Simulation summary

crystal	space group	case	method	remark	result
petedunnite (CaZnSi₂O₆)	C2/c	vacant Zn site	HSE06	further charges may be stable	ε(0/2-) − Ev 1.47 eV; Ec − ε(0/2-) 4.70 eV
Ba₃CaSi₂	Ibam	native Ba interstitial	r²SCAN with HSE06 band edges	further charges may be stable	ε(2+/+) − Ev 0.33 eV; Ec − ε(2+/+) 0.01 eV; ε(+/0) − Ev 0.34 eV; Ec − ε(+/0) 0.00 eV
wolframite-type MgWO4	P2/c	O vacancy, site 4g at 0.28 0.39 0.06	HSE06	further charges may be stable	ε(2+/+) − Ev 3.14 eV; Ec − ε(2+/+) 1.71 eV; ε(+/0) − Ev 3.60 eV; Ec − ε(+/0) 1.25 eV
SrCaNF	R3m	vacant F site	DD-RSH-CAM	-	ε(+/0) − Ev 1.64 eV; Ec − ε(+/0) 2.08 eV; ε(0/-) − Ev 2.71 eV; Ec − ε(0/-) 1.00 eV
β-Ga2O3	C2/m	Cl on O's site next to Zn on Ga's site	PBE0	-	ε(2+/+) − Ev 0.71 eV; ε(+/0) − Ev 0.91 eV
samarium oxide fluoride (SmOF)	R3̄m	H at an interstitial site	r²SCAN with HSE06 band edges	4f levels left out	ε(+/-) − Ev 3.62 eV; Ec − ε(+/-) 2.62 eV
Zn4P6N12S	I-43m	S vacancy	r²SCAN with HSE06 band edges	further charges may be stable	ε(2+/0) − Ev 2.65 eV; Ec − ε(2+/0) 3.18 eV; ε(0/2-) − Ev 4.23 eV; Ec − ε(0/2-) 1.60 eV
Ba₃SnTeS₄	Cmcm	vacant S site, site 8g at 0.23 0.23 0.25	DD-RSH-CAM	further charges may be stable	ε(2+/0) − Ev 1.15 eV; Ec − ε(2+/0) 2.22 eV
Cu₂BeSiTe₄	I4̄2m	vacant Cu site	r²SCAN+rVV10 with HSE06 band edges	-	ε(0/-) − Ev 0.04 eV; Ec − ε(0/-) 0.78 eV
alpha-germanium monotelluride	R3m	F at an interstitial site	r²SCAN+rVV10 with HSE06 band edges	further charges may be stable	ε(+/-) − Ev 0.01 eV; Ec − ε(+/-) 0.72 eV
Mg2InSbN4	Pmn21	Sn on In's site	r²SCAN with HSE06 band edges	-	ε(+/0) − Ev 2.21 eV; Ec − ε(+/0) 0.03 eV
SrSbS₂F	P1̄	substitutional Li impurity at the Sr site, site 2i at 0.23 0.48 0.11	r²SCAN+rVV10 with HSE06 band edges	further charges may be stable	ε(0/-) − Ev 0.70 eV; Ec − ε(0/-) 1.36 eV